| Compound | Symmetry | Functional | Remark | Result |
|---|---|---|---|---|
| PdPt3Zn4 | P4/mmm | r²SCAN+D3(BJ)-ATM+SOC | - | volume of the conventional unit cell (Z = 1) 111.8 Å³; volume per atom 13.97 Å³ |
| Cs2Fe2Ta4O13 (cesium iron tantalum oxide) | C2/m | PBE+U | - | volume of the conventional unit cell (Z = 2) 644.7 Å³; volume per atom 15.35 Å³ |
| Ag2AsO6Ta | R-3 | MACE-MPA-0 (machine-learned potential) | - | volume of the conventional unit cell (hexagonal axes, 30 atoms) 346.4 Å³ |
| CrB-type YSi | Cmcm | vdW-DF3-opt2 | - | volume of the conventional unit cell (8 atoms) 171.3 Å³ |
| CsKLaBiS4 | P2/m | mBEEF | - | volume of the conventional unit cell 245.5 Å³; number of formula units Z 1; volume per atom 30.68 Å³ |
| Li3AgCl4 | Pm-3m | r²SCAN+D3(BJ) | - | volume of the conventional unit cell 145.8 Å³; number of formula units Z 1; volume per atom 18.22 Å³ |
| Mo3In intermetallic | Pm-3n | r2SCAN | - | volume of the conventional unit cell (8 atoms) 131.9 Å³ |
| BInP2 | P3m1 | PET-OMat-S (machine-learned potential) | - | volume of the conventional unit cell 72.47 Å³; number of atoms in the cell 4; volume per atom 18.12 Å³ |
| Ba2SnTiO6 (barium tin titanium oxide) | Fm-3m | PBE | - | volume of the conventional unit cell (Z = 4) 550.9 Å³ |
| Mg2CdO3 (magnesium cadmium oxide) | Pmmm | r2SCAN | - | volume of the conventional unit cell 129.7 Å³; number of atoms in the cell 12; volume per atom 10.81 Å³ |
| IrWO5 (iridium tungsten oxide) | P-1 | r²SCAN+rVV10 | - | volume of the conventional unit cell 790.3 Å³; number of formula units Z 10 |
| rutile vanadium(IV) oxide | - | PET-OMat-S (machine-learned potential) | doubtful: it relaxed to a cell whose proportions differ from the given one's by over 8% | volume of the conventional unit cell (6 atoms) 61.83 Å³; volume per atom 10.30 Å³ |
| CsRbTlCl5 (cesium rubidium thallium chloride) | Imm2 | HSE06 | - | volume of the conventional unit cell (Z = 2) 597.8 Å³ |
| Ti3Ta2Os5 intermetallic | P4/mmm | PBE | - | volume of the conventional unit cell 153.5 Å³; number of atoms in the cell 10; volume per atom 15.35 Å³ |
| HfSn2O4 (hafnium tin oxide) | P42/mbc | r²SCAN+rVV10 | - | volume of the conventional unit cell (28 atoms) 473.2 Å³ |
| stannite Cu2HgSiTe4 | - | MACE-MPA-0+D3(BJ) (machine-learned potential) | - | volume of the conventional unit cell (16 atoms) 443.9 Å³; volume per atom 27.74 Å³ |